compound & space group & theory & result \\
\hline
ordered CaIn$_{0.5}$Ga$_{3.5}$ & P-4m2, tetragonal & r²SCAN & mean Bader effective charge Q$_{B}$ of Ca 1.42 e; mean Bader effective charge Q$_{B}$ of In -0.09 e; mean Bader effective charge Q$_{B}$ of Ga -0.39 e \\
AgCeKTe$_{4}$ & Pmmn, orthorhombic & r2SCAN+rVV10 & mean Bader effective charge Q$_{B}$ of K 0.79 e; mean Bader effective charge Q$_{B}$ of Ag 0.13 e; mean Bader effective charge Q$_{B}$ of Ce 1.65 e; mean Bader effective charge Q$_{B}$ of Te -0.64 e \\
AgMnSrP & P4/nmm, tetragonal & r²SCAN & mean Bader effective charge Q$_{B}$ of Sr 1.40 e; mean Bader effective charge Q$_{B}$ of Mn 0.74 e; mean Bader effective charge Q$_{B}$ of Ag -0.52 e; mean Bader effective charge Q$_{B}$ of P -1.62 e \\
Ru$_{3}$FeHf$_{4}$ & Pmmm, orthorhombic & r²SCAN & mean Bader effective charge Q$_{B}$ of Hf 1.51 e; mean Bader effective charge Q$_{B}$ of Fe -1.12 e; mean Bader effective charge Q$_{B}$ of Ru -1.64 e \\
PdGe$_{4}$ & P4/nbm, tetragonal & r2SCAN+rVV10 & mean Bader effective charge Q$_{B}$ of Pd -0.54 e; mean Bader effective charge Q$_{B}$ of Ge 0.13 e \\
NiMg$_{14}$SrO$_{16}$ & P4/mmm, tetragonal & r2SCAN+U & mean Bader effective charge Q$_{B}$ of Sr 1.46 e; mean Bader effective charge Q$_{B}$ of Mg 1.74 e; mean Bader effective charge Q$_{B}$ of Ni 1.24 e; mean Bader effective charge Q$_{B}$ of O -1.70 e \\
InTaRh$_{2}$ & P4/mmm, tetragonal & r²SCAN & mean Bader effective charge Q$_{B}$ of Rh -0.91 e; mean Bader effective charge Q$_{B}$ of Ta 1.27 e; mean Bader effective charge Q$_{B}$ of In 0.55 e \\
CdNi$_{4}$Y & F-43m, cubic & r²SCAN & mean Bader effective charge Q$_{B}$ of Y 1.62 e; mean Bader effective charge Q$_{B}$ of Ni -0.42 e; mean Bader effective charge Q$_{B}$ of Cd 0.07 e \\